compound, space group, case, theory, remark, result, measured
MgOs, "P4/mmm, tetragonal", -, DFT (r2SCAN), -, volume 15.5 Å³ per atom, -
ordered NiGe₀.₅Si₀.₅, "Pmm2, orthorhombic", -, MACE-MPA-0 (machine-learned potential), doubtful, bulk modulus 157 GPa, -
La₂AgH₂, "I4/mmm, tetragonal", -, r2SCAN+D3, -, volume 19.9 Å³ per atom, -
delafossite InCuO₂, "R3̄m, rhombohedral", -, DFT (PBEsol), -, bulk modulus 134 GPa, -
zinc-blende gallium phosphide, -, -, HSE06@PBE, -, calculated band gap 2.24 eV, band gap = 2.27 eV
hexagonal close-packed magnesium, -, -, PET-OMAD-S (machine-learned potential), -, elastic constant C44 18.29 GPa; highest zone-centre vibration of the computed cell 250.6 cm⁻¹; Poisson's ratio (Hill average) 0.266; longitudinal speed of sound in a polycrystal 5.853 km/s; transverse speed of sound in a polycrystal 3.303 km/s; elastic Debye temperature 388.0 K, "C44 = 16.42 GPa (single crystal, 298 K, adiabatic, ultrasonic pulse), Poisson's ratio = 0.29 (>99% pure), longitudinal speed of sound = 5.823 km/s (293 K), transverse speed of sound = 3050 m/s (mean value), Debye temperature = 406 K"
rock-salt scandium monoselenide, "Fm3̄m, cubic", -, r2SCAN+rVV10, -, density 5.11 g/cm³; energy above competing phases 33 meV/atom; cohesive energy 5.29 eV/atom; states at Fermi level 0.59 per eV per atom, -
perovskite potassium tantalate, -, -3% [001] uniaxial strain, PET-OMAD-S (machine-learned potential), -, "energy relative to the unstrained cell 16.32 meV/atom; uniaxial stress, positive in tension -14.45 GPa", -
DyGa3Te4, P2/m, -, DFT (r2SCAN), 4f moments left out, net magnetic moment 0.00 μB per atom, -
Pd₂IBrCl₂, "Pc, monoclinic", -, r2SCAN+rVV10, -, volume 25.3 Å³ per atom, -
Ru₃SnC, "Pm3̄m, cubic", -, "r2SCAN, for the best-conducting or the mean polarisation", -, energy of the lowest plasmon for the best-conducting or the mean polarisation 21.35 eV, -
rock-salt zirconium carbide, -, "+3% (001) biaxial strain, out-of-plane dimension fixed", DFT (PBEsol), -, resistivity at 300 K 21.8 μΩ cm, "unstrained ZrC (cubic (A1), Fm-3m): resistivity = 42 μΩ cm"
SrCu₂Sb₂(100), "P4/nmm, tetragonal", 4.5 Å thick film, DFT (r2SCAN), -, density of states within about 0.2 eV of the Fermi level 0.424 states/eV per atom, -
BeAlB, "F4̄3m, cubic", -, DFT (r2SCAN), -, formation energy -0.10 eV per atom, -
KAuCl4, I4/mcm, -, DFT (PBE), -, net magnetic moment 0.00 μB per atom, -
KNa2Sb, Fm-3m, -, hybrid DFT (HSE06), -, volume 28.8 Å³ per atom, -
Ge₂SbTe₃Cl, "R3m, rhombohedral", -, "r2SCAN+rVV10 with independent particles and HSE06's gap, where absorption reaches 1 per μm", "by direct transitions alone, 0.05 eV above the indirect gap", photon energy at which absorption reaches 1 per μm 1.04 eV, -
Lu₂O₂IBr, "R3̄m, rhombohedral", -, rev-vdW-DF2, -, density 7.71 g/cm³; energy above competing phases 29 meV/atom, -
KTlCl₂, "P4/mmm, tetragonal", -, hybrid DFT (HSE06), -, calculated least direct gap 4.60 eV, -
matlockite-type bismuth oxybromide, -, -, r2SCAN+rVV10, -, density 8.08 g/cm³; energy above competing phases -90 meV/atom; cohesive energy 3.59 eV/atom, "density = 8.08 g/cm³ (tetragonal, 298 K)"
zinc-blende boron phosphide, -, -, DFT (PBEsol), -, shear modulus (Hill average) 163.2 GPa; Young's modulus (Hill average) 370.6 GPa; elastic constant C11 346.2 GPa; elastic constant C12 80.86 GPa; elastic constant C44 187.7 GPa; Poisson's ratio (Hill average) 0.135, "shear modulus = 136 GPa, Young's modulus = 324 GPa, C11 = 315 GPa (293 K), C12 = 100 GPa (zincblende, 298 K, Brillouin scattering), C44 = 160 GPa (293 K), Poisson's ratio = 0.19"
Nb2CH, P3m1, -, DFT (r2SCAN), -, density 7.40 g/cm³; energy above competing phases -32 meV/atom; cohesive energy 6.27 eV/atom; states at Fermi level 0.28 per eV per atom, -
BaThO3, I4/mmm, -, hybrid DFT (HSE06), -, calculated least direct gap 5.09 eV, -
RaPdAs, P63/mmc, -, DFT (r2SCAN), -, calculated band gap 0.00 eV, -
HgZnSeTe, P3m1, "(11-20) surface, 6.5 Å film", vdW-DF-cx, -, surface electron affinity 4.29 eV, -
ordered Sn₀.₅Ge₀.₅O, "P4/nmm, tetragonal", -, B3LYP, -, calculated widest gap near the Fermi level 2.370 eV; calculated gap between filled and empty levels 2.370 eV, -
BaI₄, "P1̄, triclinic", -, hybrid DFT (HSE06), -, calculated band gap 2.26 eV, -
MgHgSe2, P-4m2, on the lattice of MgCdSe2, PET-MAD-S 1.6 (machine-learned potential), -, shear modulus (Hill average) 15.09 GPa; Young's modulus (Hill average) 41.16 GPa; elastic constant C11 75.13 GPa; elastic constant C12 32.40 GPa; elastic constant C13 44.55 GPa; elastic constant C33 59.30 GPa, -
tetragonal Ruddlesden-Popper Sr₃Hf₂O₇, "I4/mmm, tetragonal", -, PBE0, -, net magnetic moment 0.00 μB per atom, -
USbS, "P4/nmm, tetragonal", -, DFT (r2SCAN), -, density 8.77 g/cm³; energy above competing phases -53 meV/atom; cohesive energy 4.96 eV/atom; states at Fermi level 0.50 per eV per atom, -
chalcopyrite silver aluminum selenide, -, -, "a calculation of effective masses (r2SCAN on HSE06's structure, without spin-orbit coupling)", -, mean hole mass in r2SCAN 1.34 mₑ; density-of-states mass of the electrons 0.17 mₑ; electron mass in the lightest direction 0.17 mₑ; electron mass in the heaviest direction 0.18 mₑ; electrons' distance to the next band at their edge 1.15 eV; density-of-states mass of the holes 1.89 mₑ, -
"2-nm TiN containing (Zr, O) co-doped Σ5(210) grain boundaries", -, -, "VASP (PBEsol), unrelaxed", -, solution energy of copper -0.140 eV; migration barrier of copper 1.11 eV; boundary energy 1.81 J/m², -